First-principles data

formula, space group, measured, functional, result
monoclinic RhAgTe4, P2/m, -, r²SCAN+rVV10, energy above hull 29 meV/atom; cohesive energy 3.41 eV/atom; states at Fermi level 0.33 per eV per atom; unenhanced Sommerfeld coefficient 4.74 mJ/(mol K²); density 7.62 g/cm³; formation energy with spin-orbit coupling -0.240 eV/atom
Ni2Pt3Ge, Cmmm, -, DFT-r2SCAN, energy above hull 85 meV/atom; cohesive energy 5.22 eV/atom; states at Fermi level 0.69 per eV per atom; unenhanced Sommerfeld coefficient 9.78 mJ/(mol K²); density 15.63 g/cm³; formation energy with spin-orbit coupling -0.163 eV/atom
orthorhombic ordered Hf2.5Ti2.5Ge3, Amm2, -, DFT-r2SCAN, energy above hull 2 meV/atom; cohesive energy 5.70 eV/atom; states at Fermi level 0.46 per eV per atom; unenhanced Sommerfeld coefficient 8.64 mJ/(mol K²); density 9.39 g/cm³; formation energy with spin-orbit coupling -0.798 eV/atom
tetragonal Rh3FeMg2, P4/mmm, -, DFT-r2SCAN, energy above hull 1 meV/atom; cohesive energy 4.50 eV/atom; states at Fermi level 0.29 per eV per atom; unenhanced Sommerfeld coefficient 4.14 mJ/(mol K²); density 8.02 g/cm³
cubic Al12RhY4, Im-3m, -, DFT-r2SCAN, energy above hull 21 meV/atom; cohesive energy 4.41 eV/atom; states at Fermi level 0.27 per eV per atom; unenhanced Sommerfeld coefficient 10.9 mJ/(mol K²); density 4.08 g/cm³
monoclinic Ga2Eu3P4, C2/c, -, DFT-r2SCAN, energy above hull 5 meV/atom; cohesive energy 3.93 eV/atom; states at Fermi level 0.06 per eV per atom; unenhanced Sommerfeld coefficient 1.35 mJ/(mol K²); density 5.64 g/cm³
Ti2S, Pnnm, density 4.6 g/cm³, DFT-r2SCAN, energy above hull 0.0 meV/atom; cohesive energy 5.32 eV/atom; states at Fermi level 0.62 per eV per atom; unenhanced Sommerfeld coefficient 4.35 mJ/(mol K²); density 4.84 g/cm³
tetragonal In4RuSc5, P4/mmm, -, DFT-r2SCAN, energy above hull 8 meV/atom; cohesive energy 4.19 eV/atom; states at Fermi level 0.53 per eV per atom; unenhanced Sommerfeld coefficient 12.4 mJ/(mol K²); density 6.15 g/cm³
orthorhombic AlZnAg2Ba, Imm2, -, DFT-r2SCAN, energy above hull 91 meV/atom; cohesive energy 2.76 eV/atom; states at Fermi level 0.47 per eV per atom; unenhanced Sommerfeld coefficient 5.50 mJ/(mol K²); density 6.29 g/cm³
tetragonal InSrP, P4/nmm, -, r²SCAN+rVV10, energy above hull 54 meV/atom; cohesive energy 3.59 eV/atom; states at Fermi level 0.21 per eV per atom; unenhanced Sommerfeld coefficient 1.47 mJ/(mol K²); density 4.52 g/cm³
Y2AgAl3, Cm, -, DFT-r2SCAN, energy above hull 21 meV/atom; cohesive energy 4.15 eV/atom; states at Fermi level 0.46 per eV per atom; unenhanced Sommerfeld coefficient 6.54 mJ/(mol K²); density 4.75 g/cm³
tetragonal Cu2Ni5Ta, I4/mmm, -, DFT-r2SCAN, energy above hull 22 meV/atom; cohesive energy 5.02 eV/atom; states at Fermi level 0.49 per eV per atom; unenhanced Sommerfeld coefficient 9.28 mJ/(mol K²); density 10.89 g/cm³; formation energy with spin-orbit coupling -0.152 eV/atom
orthorhombic Ga4FeLa, Cmcm, -, DFT-r2SCAN, energy above hull 116 meV/atom; cohesive energy 3.70 eV/atom; states at Fermi level 0.44 per eV per atom; unenhanced Sommerfeld coefficient 6.24 mJ/(mol K²); density 6.97 g/cm³
Ba2SrCu3O6, P4/mmm, -, r²SCAN+U, energy above hull 52 meV/atom; states at Fermi level 0.39 per eV per atom; unenhanced Sommerfeld coefficient 11.2 mJ/(mol K²); density 5.82 g/cm³
tetragonal AgZrLa2, P4/mmm, -, DFT-r2SCAN, energy above hull 133 meV/atom; cohesive energy 4.11 eV/atom; states at Fermi level 0.93 per eV per atom; unenhanced Sommerfeld coefficient 8.72 mJ/(mol K²); density 6.90 g/cm³
cubic SnZnNiCo, F-43m, -, DFT-r2SCAN, energy above hull 98 meV/atom; cohesive energy 3.58 eV/atom; states at Fermi level 0.26 per eV per atom; unenhanced Sommerfeld coefficient 2.44 mJ/(mol K²); density 9.25 g/cm³; formation energy with spin-orbit coupling -0.048 eV/atom